1. InHF₂ (P4/mmm, no. 123): SevenNet-l3i5 (machine-learned potential) cell volume 71.45 Å³, number of formula units Z 1
2. Cs2Cu2ZrTe4 (P1): PBEsol cell volume 606.0 Å³, number of atoms in the cell 18
3. wurtzite LiBr (P63mc): r2SCANh cell volume (4 atoms) 100.1 Å³
4. Hf₂V₂O₇ (C2/m, no. 12): PBEsol cell volume (Z = 2) 286.4 Å³, volume per atom 13.02 Å³
5. Fr₂AsOF₅ (I4mm, no. 107): PBEsol cell volume 386.8 Å³, number of formula units Z 2, volume per atom 21.49 Å³
6. TaNbMo (I4/mmm): BEEF-vdW cell volume 416.8 Å³, number of atoms in the cell 24
7. ordered NaBa₀.₅Sr₀.₅Sb (P-4m2, no. 115): SCAN cell volume (6 atoms) 233.3 Å³
8. LaMn2Si2 (I4/mmm): PBEsol cell volume 165.0 Å³, number of formula units Z 2, volume per atom 16.50 Å³
9. C₁₂H₁₄N₄O₆Cd (P-1, no. 2): rVV10 cell volume (Z = 1) 359.2 Å³
10. Hf3SeS (Cmcm): PBEsol cell volume (Z = 4) 387.9 Å³
11. In₅Ti₃ (Pmmm, no. 47): PET-OMat-S (machine-learned potential) cell volume 162.9 Å³, number of formula units Z 1, volume per atom 20.37 Å³
12. PbZn₂Co₃ (P-3m1, no. 164): r2SCAN cell volume (6 atoms) 78.58 Å³
13. Zn2Al2N2SO (Pm): r2SCAN cell volume (Z = 1) 103.1 Å³
14. ordered In₃AsSe₁.₅S₀.₅ (C2, no. 5): r2SCAN cell volume (24 atoms) 570.0 Å³
15. FeCsP₄O₁₂ (P2₁, no. 4): r2SCAN+U cell volume 519.5 Å³, number of formula units Z 2
16. Hg2Zn5S7 (I-4m2): MACE-MPA-0+D3(BJ) (machine-learned potential) cell volume 593.0 Å³, number of formula units Z 2